compound; theory; remark; zero-frequency dielectric constant
amorphous Si36Mg25La24Al15 oxynitride with 8% N; r²SCAN; a learned potential made the glass; 12.046
a-Zr0.51Nb0.49O2.245; r²SCAN; a learned potential made the glass; 23.131
a-Ti0.88Nb0.12O2.06; r²SCAN; a learned potential made the glass; 32.398
a-Ta0.68Si0.32O2.34; r²SCAN; a learned potential made the glass; 12.018
a-Ta0.57Ga0.31Hf0.12O2.13; r²SCAN; a learned potential made the glass; 14.449
amorphous Si55Sr24Na21 oxide; r²SCAN; a learned potential made the glass; 6.692
a-Si0.29Sn0.29In0.26Zn0.16O1.71; r²SCAN; a learned potential made the glass; 11.811
a-ZrHfOxNy (Zr:Hf = 58:42, O:N = 73:27); r²SCAN; a learned potential made the glass; 24.1
a-Ga0.39Sn0.34Zn0.27O1.535; r²SCAN; a learned potential made the glass; 13.654
amorphous Ta72Ga17Hf11 oxide; r²SCAN; a learned potential made the glass; 15.968
a-B61C27N12 (1.921 g/cm3); r²SCAN; a learned potential made the glass; 12.062
a-HfLaOxNy (Hf:La = 68:32, O:N = 51:49); r²SCAN; a learned potential made the glass; 23.684
amorphous Hf79Ta12Si9 oxide; r²SCAN; a learned potential made the glass; 17.349
a-Ba0.3Si0.3Zr0.22La0.18O1.61; r²SCAN; a learned potential made the glass; 14.341
a-Ge49Se40Te11; r²SCAN; a learned potential made the glass; 23.744
a-Zr0.54Al0.46O1.77; r²SCAN; a learned potential made the glass; 16.626
a-AlMgOxNy (Al:Mg = 53:47, O:N = 53:47); r²SCAN; a learned potential made the glass; 10.110
amorphous Sn60In26Ga14 oxide; r²SCAN; a learned potential made the glass; 15.286
a-Zn0.57In0.29Ga0.14O1.215; r²SCAN; a learned potential made the glass; 13.817
a-Ge26Sb17Se57; r²SCAN; a learned potential made the glass; 17.287
amorphous In79Ge21 oxide; r²SCAN; a learned potential made the glass; 14.610
amorphous As28Ge26Se28Te18; r²SCAN; a learned potential made the glass; 14.456